We ran PET-MAD-S 1.6 (machine-learned potential) on Cd2SPo in I-42d and found that its VRH shear modulus G is 13.48 GPa, its aggregate Young's modulus Y (VRH) is 36.81 GPa, its elastic stiffness constant C11 is 56.50 GPa, its elastic stiffness constant C12 is 39.96 GPa, its elastic stiffness constant C13 is 40.43 GPa and its elastic stiffness constant C33 is 55.12 GPa.

When ordered CsBr0.75Cl0.25 in Cmmm is calculated with r2SCAN+rVV10, the volume per atom is 45.7 Å^3/atom.

When Sr2PdPt4Si3 in P-4m2 is calculated with DFT-r2SCAN, the width of the photon-energy range with hyperbolic dispersion is 0.00 eV and the average imaginary part of the interband relative permittivity (800–2500 nm) is 32.

When amorphous Al32La31Si25Zr12 oxide is calculated with r2SCAN+rVV10 (remark: a learned potential made the glass; this method failed its lab check; its conductivities tend to be low), the thermal conductivity (Allen-Feldman, 100 K) is 0.387 W m-1 K-1, the thermal conductivity (Allen-Feldman, 150 K) is 0.535 W m-1 K-1, the thermal conductivity (Allen-Feldman, 200 K) is 0.639 W m-1 K-1, the thermal conductivity (Allen-Feldman, 250 K) is 0.713 W m-1 K-1, the thermal conductivity (Allen-Feldman, 400 K) is 0.834 W m-1 K-1 and the thermal conductivity (Allen-Feldman, 500 K) is 0.873 W m-1 K-1.

We ran EAM (force field) on Pt2Cu3 in R-3m and found that its min. optical phonon freq. at Γ (imag. as negative) is 40.19 1/cm.

We ran DFT-r2SCAN on Mg6Pd5Zn in Immm and found that its ħω_p is 6.44 eV, its Fermi velocity vF (rms) is 8.76 ×10⁵ m/s, its interconnect figure of merit ρλ is 11.1 ×10⁻¹⁶ Ω m², its lowest Drude plasma frequency is 6.07 eV, its largest principal value of ωp is 7.04 eV and its ρ0λ along the best axis is 9.75 ×10⁻¹⁶ Ω m².

When ordered La2Mg0.5Zn2.5 in P4/mmm is calculated with DFT-r2SCAN, the volume per atom is 24.8 Å^3/atom.

When Mn substituting for Ga in chalcopyrite CuGaTe2 in I-42d (1 in 10) is calculated with DFT-r2SCAN (remark: doubtful: the moment doesn't fit the electron count, so bands are partly filled on this k-mesh), the net magnetic moment of the simulation cell (spin only) is 4.751 μ_B and the largest local spin magnetic moment μ_spin is 4.401 μ_B.